Within r2SCAN+rVV10, Ba₂GeS₅ (space group Cm, No. 8) is found to have an E_form of -1.43 eV per atom.

YSc₃In₂N₆ (space group C2, No. 5) was studied in TM (remark: doubtful: it includes the strain energy of another functional's geometry), where its E_form equals -1.24 eV per atom.

Within r2SCAN+rVV10, C₇H₇N₂NdO₈ (space group P1̄, No. 2) is found to have an E_form of -1.02 eV per atom.

Within DFT-r2SCAN, Na₂Au₂Si (space group C2/c, No. 15) is found to have an E_form of -0.31 eV per atom.

Within r2SCAN+rVV10, La₂AuSb (space group Cmcm, No. 63) is found to have an E_form of -1.10 eV per atom.

Hf₃RhPd₂Ga₃ (space group P6̄, No. 174) was studied in DFT-r2SCAN, where its E_form equals -0.81 eV per atom.

Within r2SCAN+U+rVV10, CsCu₂MoBr₈ (space group C2/m, No. 12) is found to have an E_form of -0.78 eV per atom.

Within DFT-r2SCAN, CaRhCuSi₂ (space group I4̄m2, No. 119) is found to have an E_form of -0.67 eV per atom.

KCuC₂ (space group P4₂/mmc, No. 131) was studied in DFT (LDA) (remark: doubtful: it relaxed to a cell whose proportions differ from the given one's by over 8%), where its E_form equals 0.41 eV per atom.

Within DFT-HSE06, Ni₂PdSn (space group P6₃/mmc, No. 194) is found to have an E_form of -0.18 eV per atom.

Within DFT-PBEsol, HfTi₃O (space group Pm3̄m, No. 221) is found to have an E_form of -1.13 eV per atom.

MgBeSnPbP₄ (space group Ama2, No. 40) was studied in DFT-r2SCAN, where its E_form equals -0.20 eV per atom.

AuRhSe₂ (space group R3̄m, No. 166) was studied in DFT-r2SCAN, where its E_form equals -0.37 eV per atom.

Within DFT-r2SCAN, Ca₂Pd₄Ga₃Al (space group P4̄m2, No. 115) is found to have an E_form of -0.78 eV per atom.

Within DFT-r2SCAN, MgZr₂Pd₂ (space group P4₂/mnm, No. 136) is found to have an E_form of -0.59 eV per atom.

Mo₂TaV₃C₄ (space group P3̄m1, No. 164) was studied in mBEEF, where its E_form equals -0.23 eV per atom.